Compound, Symmetry, Functional, Result
Ir3Si5, "P21/c, monoclinic", DFT-r2SCAN, volume of the conventional unit cell (64 atoms) 945.9 Å³
Sn3PbS4, "Pm, monoclinic", r²SCAN+rVV10, unit-cell volume 196.3 Å³; number of atoms in the cell 8; volume per atom 24.54 Å³
InSbTe, "R-3m, rhombohedral", r²SCAN+rVV10, "unit cell volume (hexagonal axes, Z = 6) 632.2 Å³"
Pd2AsTe3, P-3m1, DFT-HSE06, unit-cell volume 275.9 Å³; number of atoms in the cell 12
monoclinic TaRbO3, -, r²SCAN+rVV10, unit-cell volume 656.8 Å³; number of formula units Z 8
PbAuLa, "P63mc, hexagonal", optPBE-vdW, unit cell volume 168.3 Å³; number of atoms in the cell 6; volume per atom 28.05 Å³
PtIrLi2, "Imm2, orthorhombic", DFT-r2SCAN, volume of the unit cell (8 atoms) 107.2 Å³
Ti2VC3, P-3m1, DFT-r2SCAN, unit cell volume 58.09 Å³; number of atoms in the cell 6
Ge5C3, P-43m, GFN1-xTB (tight binding), unit-cell volume 122.5 Å³; number of formula units Z 1
NiRu2, "C2/m, monoclinic", SevenNet-0 (machine-learned potential), unit cell volume 155.8 Å³; number of atoms in the cell 12
Sn4PtPd, "P4/mmm, tetragonal", DFT-r2SCAN, cell volume (6 atoms) 136.5 Å³
CdNi4Tb, "F-43m, cubic", DFT-r2SCAN, conventional cell volume (Z = 4) 338.2 Å³
GeTeSe, "I212121, orthorhombic", r²SCAN+rVV10, cell volume V 372.4 Å³; number of atoms in the cell 12
CuPt6CaB2, "P6/mmm, hexagonal", DFT-r2SCAN, cell volume 146.0 Å³; number of formula units Z 1
Sc3FeO, Pm-3m, DFT-r2SCAN, volume of the conventional unit cell 82.40 Å³; number of formula units Z 1
TaSrO2N, "P4/mmm, tetragonal", r²SCAN+rVV10, cell volume (Z = 1) 65.30 Å³
SrBaGe, "F-43m, cubic", DFT-PBEsol, unit cell volume 467.8 Å³; number of atoms in the cell 12
filled skutterudite Ru4PrSb12, -, DFT-r2SCAN, unit cell volume 813.3 Å³; number of formula units Z 2; volume per atom 23.92 Å³
WTaZrHfSi2, "Pmn21, orthorhombic", DFT-PBEsol, volume of the conventional unit cell 202.3 Å³; number of formula units Z 2
SnCa2Se3, "Immm, orthorhombic", DFT-r2SCAN, cell volume 321.5 Å³; number of formula units Z 2; volume per atom 26.79 Å³
Al2In2NP3, "P3m1, trigonal", DFT-r2SCAN, cell volume V 163.7 Å³; number of formula units Z 1; volume per atom 20.46 Å³
SbSeCl, "Cmc21, orthorhombic", DFT (LDA), volume of the conventional unit cell (12 atoms) 315.4 Å³
La4AsS3, R-3m, DFT-r2SCAN, "volume of the conventional unit cell (hexagonal axes, 24 atoms) 636.1 Å³; volume per atom 26.51 Å³"
YLaO2Te, "I4mm, tetragonal", DFT-PBEsol, unit cell volume (10 atoms) 200.9 Å³; volume per atom 20.09 Å³